{"formula": "Au₂Cu", "sg": "P6₃/mmc", "xc": "PBE+D4", "conventional cell volume (Z = 2) [Å³]": 93.67}
{"formula": "As₂Mo₃P", "sg": "P6̄2c", "xc": "PBEsol", "conventional cell volume [Å³]": 183.0, "number of atoms in the cell": 12, "volume per atom [Å³]": 15.25}
{"formula": "Al₆Ba₂CuZn", "sg": "R3̄m", "xc": "PET-OMat-S (machine-learned potential)", "conventional cell volume (hexagonal axes, 30 atoms) [Å³]": 703.1}
{"formula": "K4FeTe3", "sg": "C2/m", "xc": "r2SCAN", "conventional cell volume (32 atoms) [Å³]": 1263}